Crystal  Space group  Case  Functional  Remark  Result
Ba3Rh(CN)3  P6_3/m, no. 176  -  DFT-r2SCAN  -  highest phonon frequency 1781 cm-1; mean phonon frequency 393 cm-1; Debye temperature of the mean phonon frequency 754 K; widest phonon gap 1124 cm-1; zero point energy 73.1 meV/atom; isochoric specific heat at 298 K 0.325 J/(g K)
Fe3Al2Si  P6_3/mmc, no. 194  -  DFT-r2SCAN  -  permittivity at 633 nm (ε1) 6.1; permittivity at 633 nm (ε2) 23
Ca2Co6P5  I4/mmm, no. 139  (103) face, terminated by half a layer of P over P and Co  DFT-r2SCAN  -  outer atoms move out from slab middle (P) -0.29 Å
Pd4Cu3Si  I4/mmm  -  DFT-r2SCAN  -  volume 13.2 Å³/atom
Sr2CdC3N6  C2/m, no. 12  -  TPSS  -  hole mass (harmonic mean over directions) 1.288 m_e
ScPtGa  P-62m, no. 189  -  DFT-PBEsol  without LO-TO splitting  highest zone-center phonon frequency 263 cm-1
Ba2Eu2BiSbO  I4mm, no. 107  -  DFT-HSE06  -  calculated band gap 0.30 eV
GaAl(BO3)2  R-3  -  DFT-r2SCAN  -  bulk over shear modulus 1.65; longitudinal sound speed 9.61 km/s; transverse sound speed 5.56 km/s; mean sound speed 6.17 km/s; Debye temperature 910 K; minimum lattice thermal conductivity 2.8 W/(m K)
Ca4P2Se  Fd-3m, no. 227  -  r2SCAN+rVV10  -  electron density of states mass 0.49 m_e; effective density of conduction states at 300 K 8.6e+18 per cm³; distance to the next conduction band 0.93 eV; hole mass 2.4 m_e; hole density of states mass 19 m_e; effective density of valence states at 300 K 2.1e+21 per cm³
LiBr·H2O  Pmma, no. 51  -  r2SCAN+rVV10  -  mean electron effective mass 0.40 m_e
Ti2Nb2W2Zn  I4/mmm  -  a learned potential, on a structure that the potential relaxed and DFT didn't  -  volume by a learned potential, on a structure that it relaxed and DFT didn't 16.34 Å³ per atom; formation energy by a learned potential, on a structure that it relaxed and DFT didn't -0.068 eV per atom; energy above rivals by a learned potential, on a structure that it relaxed and DFT didn't 32 meV per atom
Te3Se  Cmmm, no. 65  -  r2SCAN+rVV10  -  states at the Fermi level 0.57 per eV per atom